First-principles data

With HSE06, we obtain for a neutral Te interstitial in HgZn5Se3Te3 in P3m1 (36-atom cell) (remark: doubtful: the result may have an error that comes from the set-up or the analysis) a largest shift of a host atom of 1.886 Å.
Calculations on the neutral N interstitial in Te2 Y1 in P4/nmm (24-atom host supercell) with r2SCAN yield a largest shift of a host atom of 0.755 Å.
Calculations on the neutral Cs vacancy in Bi2 Ca2 Cs1 Rb1 in P4mm (24-atom host supercell) with r2SCAN yield a largest shift of a host atom of 0.206 Å.
Calculations on a neutral N vacancy (site 1 of 6) in Mg3Y2Si3N8 in Pm (32-atom cell) with r2SCAN yield a largest shift of a host atom of 0.245 Å.